Simulation summary

| Compound | Symmetry | Case | experimental value | Method | Remark | Result |
|---|---|---|---|---|---|---|
| monoclinic As3Ga5Se3 | Cm | - | Ga2.5As1.5Se1.5 (alloy, sphalerite, F-43m): band gap = 1.6 eV (conductivity and Hall vs temperature) | DD-r²SCANH with spin-orbit coupling | - | calculated band gap 1.64 eV |
| cubic CoNbZn2 | F-43m | - | - | r2SCAN | - | volume scaling exponent of the magnetic moment 4.66; B 151 GPa |
| cubic Li3NbO4 (lithium orthoniobate) | I-43m | - | - | r2SCAN | signs depend on the cell's orientation | SHG coefficient d14 0.65 pm/V |
| trigonal Ag2BaP2Sr | P-3m1 | temp. 300 K | - | r²SCAN+rVV10 | - | phonon frequency below which 50% of the heat is carried for a grain size of 100 nm 72 cm-1; phonon frequency below which 90% of the heat is carried for a grain size of 100 nm 131 cm-1 |
| La2Fe3Si5 | Ibam | - | - | r2SCAN | - | mean atomic volume 16.7 Å^3/atom |
| tetragonal BiO6ScSr2 | I4/m | - | - | HSE06+BSE | - | ground-state direct-exciton binding energy 0.553 eV; refractive index n at 589 nm with electron-hole interaction 2.165 |
| trigonal B2K3Nb3O12 | P31m | - | - | r2SCAN | - | m_e* in the ab plane 1.1 m0; effective mass of electrons along the crystallographic c axis 0.48 m0 |
| monoclinic Be3CdS4 | P21 | substitutional P on the S site | - | the study of a defect (r²SCAN+rVV10, against HSE06's band edges, with one trapped carrier's self-interaction removed) | - | energy of formation of the defect with the Fermi energy at the gap centre, in the growth limit that favours it 0.68 eV |
| orthorhombic MnS4SnZn | Imma | - | - | HSE06 | - | calculated E_g (direct) 0.71 eV |
| VSi2 deposited on Si(111), with interfacial Sn | - | - | - | r2SCAN | - | interfacial energy per unit area (γ_int) 1.90 J/m^2 |
| orthorhombic CoTi | Pnma | (100) slab, 13.0 Å slab | - | r²SCAN+rVV10 | - | surface energy σ 2.75 J/m^2 |
| tetragonal CoPt9Zn2 | P4/mmm | - | - | r2SCAN | - | elastic modulus c11 319 GPa; elastic modulus c12 206 GPa; elastic modulus c13 199 GPa; elastic modulus c33 320 GPa; elastic modulus c44 105 GPa; elastic modulus c66 105 GPa |
| fcc Au(100) on an anti-Ruddlesden-Popper Ca4P2O(001) substrate | - | - | - | r²SCAN+rVV10 | - | shortest interfacial contact distance 2.55 Å; potential step due to the interface dipole 2.41 eV |
| orthorhombic CdCeCo | Cmcm | - | - | r2SCAN | - | ε″ (interband, 3 eV) 20; ε″ (interband, 5 eV) 6.1 |
| rhombohedral BaEr4Li2Te6 | R3m | - | - | r2SCAN | - | shear elastic modulus 21 GPa; Young's modulus 56 GPa |
| YbI2 | P-3m1 | electrons | - | HSE06 + spin-orbit coupling | - | 600 K Seebeck coefficient when doped to 1e+18 carriers per cubic centimeter -652 μV/K; 600 K Seebeck coefficient when doped to 1e+19 carriers per cubic centimeter -454 μV/K; 600 K Seebeck coefficient when doped to 1e+20 carriers per cubic centimeter -261 μV/K; 600 K Seebeck coefficient when doped to 1e+21 carriers per cubic centimeter -100 μV/K |